First-principles data

Formula  Functional  Remark  ion-clamped inverse interfacial capacitance Ci⁻¹ [m²/F]  EOT increase with ions held fixed [Å]
trigonal Ca(OH)2 (0001) on top of hexagonal Co (0001)  r2SCAN+rVV10  an idealized interface; this method failed its lab check  0.8  0.3
cubic ZrO2 (111) on top of ML ZrS2  r2SCAN+rVV10  an idealized interface; this method failed its lab check  6.3  2.2
monoclinic ZrO2 (110) on top of hexagonal Ti (10-10), which rearranged  r2SCAN+rVV10  an idealized interface; this method failed its lab check  -1.7  -0.6